First-principles data

With r2SCAN, we obtain for Ir5Mo4Nb in P4/mmm an unscreened Drude ħω_p of 7.26 eV, a minimum unscreened ħω_p over polarizations of 5.95 eV, a solar absorptivity of the opaque material of 34 %, a light transmittance τ_v of a 10 nm layer of 11 %, a hyperbolic bandwidth of 0.00 eV and an average interband ε₂ between 800 and 2500 nm of 32.

Calculations on Bi2ZnO4 in C2/m with r2SCAN+rVV10 yield a F_vib(50 K) of 48 meV/atom, a F_vib(100 K) of 45 meV/atom, a F_vib(200 K) of 29 meV/atom, a F_vib(298 K) of 4 meV/atom, a F_vib(600 K) of -110 meV/atom and a F_vib(1000 K) of -319 meV/atom.

Calculations on a neutral calcium monovacancy in Ca2Ba3Si2N6 in C2/c (Ca-rich) with r2SCAN yield an energy of formation of 5.23 eV.

Calculations on BeZnTe2(101) in I-42d (terminated by a half-occupied layer of Zn over Te) with r2SCAN+rVV10 yield an average surface energy of 0.81 J m-2, an energy of occupied surface states above the valence band maximum of 0.62 eV, an energy separation of unfilled surface states below the conduction-band bottom of 0.30 eV and a tensile surface stress averaged over both faces and all in-plane directions of 0.1 N/m.

With r2SCAN, we obtain for CaY2Ni4Ga2 in C2/m a stiffness coefficient c44 of 59.0 GPa, a stiffness coefficient c55 of 28.1 GPa, a stiffness coefficient c66 of 26.5 GPa, a stiffness coefficient c15 of -11.5 GPa, a stiffness coefficient c25 of 9.9 GPa and a stiffness coefficient c35 of 10.7 GPa.

Calculations on AgIn2Se4 in P-42m with r2SCAN+rVV10 yield an average interband ε₂ between 800 and 2500 nm of 3.1.

Calculations on a GaP(111)B/SrMg2As2(0001) stack, lattice match 2 with r2SCAN+rVV10 with HSE06 band edges yield a valence band discontinuity ΔE_v (positive if higher in GaP) of 0.807 eV and a conduction band discontinuity ΔE_c (positive if higher in GaP) of 1.16 eV.

With r2SCAN+rVV10, we obtain for AgIn3P2Se2 in P-4m2 a G of 19.9 GPa, a Young's modulus of 54.0 GPa, a Poisson coefficient of 0.35, a density of 5.26 g cm⁻³, a modulus of hydrostatic compression of 61.4 GPa and an A_U of 0.59.

With r2SCAN with HSE06 band edges, we obtain for interstitial H in BaPd2S4 in P21/m (remark: further charges may be stable) a luminescence band width at 300 K for capture of a hole by the defect with charge -1 of 0.30 eV.

With r2SCAN, we obtain for NbZrB4 in P6/mmm a superconducting energy gap of 0.059 meV, a London length λ_L of 33 nm, a SC coherence length (ξ) of 2300 nm, a γ (with electron-phonon mass enhancement) of 4.3 mJ/(K² mol of formula units), a total DOS at the Fermi level (both spins) of 0.22 per eV per atom and an unscreened plasma frequency of 7.0 eV.

Calculations on Ag2GeTe2Se in Cmc21 with PBEsol yield a G_VRH of 13.61 GPa, a Young's modulus E in the Hill approximation of 37.42 GPa, a Hill-averaged Poisson ratio of 0.375, a longitudinal wave velocity of the polycrystalline aggregate of 3.347 km/s, an aggregate shear-wave velocity V_S of 1.498 km/s and a θ_D from elastic constants of 164.9 K.

Calculations on In2AlN3 in Cmc21 with r2SCAN (remark: signs depend on the cell's orientation) yield a piezoelectric stress coefficient e15 of 0.41 C/m2, a piezoelectric stress coefficient e24 of 0.39 C/m2, a piezoelectric stress coefficient e31 of 0.59 C/m2, a piezoelectric stress coefficient e32 of 0.58 C/m2 and a piezoelectric stress coefficient e33 of -1.38 C/m2.